Computed values

Nb2TiMo4 intermetallic (R3m, rhombohedral) by SevenNet-l3i5 (machine-learned potential) -> Hill shear modulus 37.40 GPa, Hill-averaged Young's modulus 105.9 GPa, elastic stiffness c11 261.4 GPa, elastic stiffness c12 190.6 GPa, elastic stiffness c13 180.5 GPa, elastic stiffness c33 256.6 GPa
strontium gallium oxide Sr3Ga2O6 (R-3, rhombohedral) by r²SCAN+rVV10 -> net spin moment 0.0 μB per atom
C12H14Cl2N2O8 (P-1, triclinic) by r²SCAN+rVV10 -> number of electrons in occupied 2p states per N atom 3.1, occupied N 2p band center relative to the valence band maximum -6.15 eV, number of electrons in occupied 3p states per Cl atom 1.4, occupied Cl 3p band center relative to the valence band maximum -6.99 eV
C1 O2 (R-3c, rhombohedral) by r²SCAN+rVV10 -> net spin moment 0.0 μB per atom